Simulation summary

Hf4 S3 Se3 Te2 (P3m1, #156) / rVV10 / volume of the conventional unit cell: 314.6 Å³ / number of atoms in the cell: 12
Mo1 N8 Ta7 (P-62m, #189) / r2SCAN meta-GGA / conventional cell volume (48 atoms): 541.9 Å³
LiC12 (P6/mmm) / DFT-LDA / volume of the conventional unit cell: 108.0 Å³ / number of atoms in the cell: 13 / volume per atom: 8.309 Å³
niobium nitride (NbN) (Fm-3m, #225) / AM05 / cell volume V: 85.51 Å³ / number of formula units Z: 4